First-principles data

* triclinic C15H13Cl3EuN3O (No. 2): HSE06 calculated band gap 1.78 eV
* trigonal PbHf2Sr3O9 (No. 164), on the lattice of Ba3Hf2PbO9: PBEsol0 calculated band gap 5.37 eV
* monoclinic Ag2Te2Se (No. 12): r2SCAN+rVV10 calculated band gap 0.00 eV
* Ca2NiPdO6 (R-3), R-3 order with 100% unlike pairs: PBEsol+U calculated band gap 1.12 eV